Computed values

At the r2SCAN with the coupling to phonons level, Ti₉N₈ in P3̄1m (spin-orbit: if heavy) shows a γ (r2SCAN, with SOC correction if any) of 23.65 mJ/(mol K²).
According to r2SCAN with the coupling to phonons, Ca2BeSi3 in P6/mmm (spin-orbit: if heavy) has a γ (r2SCAN, with SOC correction if any) of 6.19 mJ/(mol K²).
At the r2SCAN with the coupling to phonons level, CoCu₅AgBe₃ in P4mm (spin-orbit: if heavy) shows a γ (r2SCAN, with SOC correction if any) of 7.62 mJ/(mol K²).
At the Eliashberg theory (on r2SCAN's linear response, with PBEsol's spin-orbit correction) level, Ta₅Se₂ in I4/mmm shows a γ (r2SCAN, with SOC correction if any) of 21.14 mJ/(mol K²), a superconducting transition temperature from anisotropic Eliashberg theory in r2SCAN, including any correction for spin-orbit coupling of 6.0 K, a dimensionless e-ph coupling constant of 0.78, an isotropic Eliashberg T_c of 4.5 K, a relative width of the superconducting gap distribution on the Fermi surface in r2SCAN, with any spin-orbit coupling correction of 73 % and a clean-limit λ_L (r2SCAN, SOC-corrected where applicable) of 80 nm.
At the Eliashberg theory (on r2SCAN's linear response, with PBEsol's spin-orbit correction) level, Ta₃AlB₈ in P6/mmm shows a γ (r2SCAN, with SOC correction if any) of 10.42 mJ/(mol K²), a superconducting transition temperature from anisotropic Eliashberg theory in r2SCAN, including any correction for spin-orbit coupling of 4.9 K, a dimensionless e-ph coupling constant of 0.63, a T_c (iso. Eliashberg, r2SCAN, incl. any SOC correction) of 4.6 K, a relative width of the superconducting gap distribution on the Fermi surface in r2SCAN, with any spin-orbit coupling correction of 32 % and a clean-limit λ_L (r2SCAN, SOC-corrected where applicable) of 43 nm.
At the r2SCAN with the coupling to phonons level, Zr₃CuO in Cmcm shows a γ (r2SCAN, with SOC correction if any) of 15.02 mJ/(mol K²).
According to r2SCAN with the coupling to phonons, BaMg₃Zn₂ in P6/mmm (spin-orbit: if heavy) has a γ (r2SCAN, with SOC correction if any) of 13.60 mJ/(mol K²).
According to r2SCAN with the coupling to phonons, ScFeSi₃ in I4mm (spin-orbit: if heavy) has a γ (r2SCAN, with SOC correction if any) of 6.48 mJ/(mol K²).
According to r2SCAN with the coupling to phonons, Ti₄CO in I4̄m2 (spin-orbit: if heavy) has a γ (r2SCAN, with SOC correction if any) of 10.81 mJ/(mol K²).
According to r2SCAN with the coupling to phonons, Al₂B in P3̄m1 (spin-orbit: if heavy) has a γ (r2SCAN, with SOC correction if any) of 2.60 mJ/(mol K²).
According to r2SCAN with the coupling to phonons, Sc₆CN₂ in C2/m has a γ (r2SCAN, with SOC correction if any) of 13.61 mJ/(mol K²).
At the r2SCAN with the coupling to phonons level, Mg3B2O2 in R-3m (spin-orbit: if heavy) shows a γ (r2SCAN, with SOC correction if any) of 2.06 mJ/(mol K²).
According to r2SCAN with the coupling to phonons, CsSi₂ in P3̄m1 (spin-orbit: if heavy) has a γ (r2SCAN, with SOC correction if any) of 2.96 mJ/(mol K²).
According to Eliashberg theory (on r2SCAN's linear response, with PBEsol's spin-orbit correction), Hf₅Zr₂N₂ in C2/m has a γ (r2SCAN, with SOC correction if any) of 34.47 mJ/(mol K²), a superconducting transition temperature from anisotropic Eliashberg theory in r2SCAN, including any correction for spin-orbit coupling of 6.1 K, a dimensionless e-ph coupling constant of 0.81, an isotropic Eliashberg T_c of 5.7 K, a relative width of the superconducting gap distribution on the Fermi surface in r2SCAN, with any spin-orbit coupling correction of 38 % and an intrinsic London penetration depth of 112 nm.
At the Eliashberg theory (on r2SCAN's linear response, with PBEsol's spin-orbit correction) level, Ta₂CuGa₃ in P6₃/mmc shows a γ (r2SCAN, with SOC correction if any) of 2.29 mJ/(mol K²), a superconducting transition temperature from anisotropic Eliashberg theory in r2SCAN, including any correction for spin-orbit coupling of 0.0 K, a dimensionless e-ph coupling constant of 0.14, a T_c (iso. Eliashberg, r2SCAN, incl. any SOC correction) of 0.0 K, a product λ⟨ω²⟩ of EPC constant and mean square phonon frequency in r2SCAN, with any SOC correction of 48 meV² and an ω_ln of 16.9 meV.
According to r2SCAN with the coupling to phonons, Mo₂TcC in R3̄m (spin-orbit: if heavy) has a γ (r2SCAN, with SOC correction if any) of 15.43 mJ/(mol K²).
At the Eliashberg theory (on r2SCAN's linear response, with PBEsol's spin-orbit correction) level, ScTaRu₂ in Fm3̄m shows a γ (r2SCAN, with SOC correction if any) of 0.90 mJ/(mol K²), a superconducting transition temperature from anisotropic Eliashberg theory in r2SCAN, including any correction for spin-orbit coupling of 0.0 K, a dimensionless e-ph coupling constant of 0.05, an isotropic Eliashberg T_c of 0.0 K, a product λ⟨ω²⟩ of EPC constant and mean square phonon frequency in r2SCAN, with any SOC correction of 30 meV² and an Allen-Dynes logarithmic average frequency ω_ln (r2SCAN, any SOC correction included) of 20.9 meV.
According to Eliashberg theory (on r2SCAN's linear response, with PBEsol's spin-orbit correction), Sc5AsTe5 in C2/m has a γ (r2SCAN, with SOC correction if any) of 13.73 mJ/(mol K²), a superconducting transition temperature from anisotropic Eliashberg theory in r2SCAN, including any correction for spin-orbit coupling of 0.0 K, a dimensionless e-ph coupling constant of 0.24, an isotropic Eliashberg T_c of 0.0 K, a product λ⟨ω²⟩ of EPC constant and mean square phonon frequency in r2SCAN, with any SOC correction of 89 meV² and an Allen-Dynes logarithmic average frequency ω_ln (r2SCAN, any SOC correction included) of 15.8 meV.
According to Eliashberg theory (on r2SCAN's linear response, with PBEsol's spin-orbit correction), TaW₇ in P4/mmm has a γ (r2SCAN, with SOC correction if any) of 6.91 mJ/(mol K²), a superconducting transition temperature from anisotropic Eliashberg theory in r2SCAN, including any correction for spin-orbit coupling of 0.0 K, a dimensionless e-ph coupling constant of 0.18, a T_c (iso. Eliashberg, r2SCAN, incl. any SOC correction) of 0.0 K, a product λ⟨ω²⟩ of EPC constant and mean square phonon frequency in r2SCAN, with any SOC correction of 74 meV² and an ω_ln of 18.8 meV.
According to r2SCAN with the coupling to phonons, Ba₂Ni₂Cu in Cmce has a γ (r2SCAN, with SOC correction if any) of 9.36 mJ/(mol K²).
At the Eliashberg theory (on r2SCAN's linear response, with PBEsol's spin-orbit correction) level, Y2AlTe in Cmcm shows a γ (r2SCAN, with SOC correction if any) of 8.18 mJ/(mol K²), a superconducting transition temperature from anisotropic Eliashberg theory in r2SCAN, including any correction for spin-orbit coupling of 0.0 K, a dimensionless e-ph coupling constant of 0.33, an isotropic Eliashberg T_c of 0.0 K, a product λ⟨ω²⟩ of EPC constant and mean square phonon frequency in r2SCAN, with any SOC correction of 101 meV² and an Allen-Dynes logarithmic average frequency ω_ln (r2SCAN, any SOC correction included) of 13.6 meV.
At the r2SCAN with the coupling to phonons level, Sc₂Ni₂Cu in Immm shows a γ (r2SCAN, with SOC correction if any) of 8.86 mJ/(mol K²).
At the Eliashberg theory (on r2SCAN's linear response, with PBEsol's spin-orbit correction) level, HfWSi in Pnma shows a γ (r2SCAN, with SOC correction if any) of 2.99 mJ/(mol K²), a superconducting transition temperature from anisotropic Eliashberg theory in r2SCAN, including any correction for spin-orbit coupling of 0.0 K, a dimensionless e-ph coupling constant of 0.29, a T_c (iso. Eliashberg, r2SCAN, incl. any SOC correction) of 0.0 K, a product λ⟨ω²⟩ of EPC constant and mean square phonon frequency in r2SCAN, with any SOC correction of 156 meV² and an ω_ln of 18.4 meV.
According to r2SCAN with the coupling to phonons, KC₆ in P6/mmm (spin-orbit: if heavy) has a γ (r2SCAN, with SOC correction if any) of 6.61 mJ/(mol K²).